{"formula": "Ca2LuO6Ru", "sg": "P21/c", "case": "(10-1) face, top layer O, then O, O and Ca, from the bulk band edges", "xc": "HSE06 hybrid DFT", "CBM depth below vacuum [eV]": 3.85}